According to PBEsol, HfTa2W4 in R-3m has an E_form of 0.0 eV/atom.

According to r2SCAN, the Ti-Nb-Mo compound Ti₄Nb₃Mo₄ in C2/m has an average volume per atom of 17 Å³/atom.

At the r²SCAN+rVV10 level, Hg3GaI in P1 shows a N(EF) of 0.18 per eV per atom.

According to r²SCAN with HSE06 band edges, a vacant Ga site (VGa) in calcium gallium arsenide CaGa₂As₂ in R3̄m (growth conditions giving the lowest defect formation energy) (remark: further charges may be stable) has a defect formation energy at mid-gap of 0.59 eV.

At the r²SCAN+rVV10 with HSE06 band edges level, a vacant Mg site (VMg) in magnesium zinc selenide MgZnSe₂ in R3m (growth conditions giving the lowest defect formation energy) shows a formation energy in the +3 charge state with the Fermi level at the valence band maximum of 1.31 eV, a formation energy in the +2 charge state with the Fermi level at the valence band maximum of 1.28 eV, a formation energy in the 0 charge state with the Fermi level at the valence band maximum of 2.52 eV, a formation energy in the -1 charge state with the Fermi level at the valence band maximum of 2.94 eV and a formation energy in the -2 charge state with the Fermi level at the valence band maximum of 4.54 eV.

At the r2SCAN level, the copper ruthenium oxide Cu₅RuO₄ in P2/m shows a net magnetization of 0.0 μB per atom.

At the r2SCAN level, the Ca-Sc-Ag compound CaScAg₂ in P4/mmm shows a magnitude of the Sc quadrupole coupling constant of 5.11 MHz, a highest-frequency Sc NQR line of 1.09 MHz, a silver electric field gradient (Vzz) of -1.91 ×10²¹ V/m² and an asymmetry parameter η of the Ag EFG tensor of 0.00.

According to r²SCAN+rVV10 with HSE06 band edges, a Nb substitutional on Ti (NbTi) in ilmenite TiSnO₃ has a zero-phonon line (ZPL) for hole capture at q = 0 of 1.08 eV, a reorganisation energy λ for hole capture by a centre of charge 0 of 0.85 eV, an avg. phonon energy (h⁺ capture at q = 0) of 63 meV and a lower limit on the Huang–Rhys factor for hole capture by a center of charge 0 of 13.5.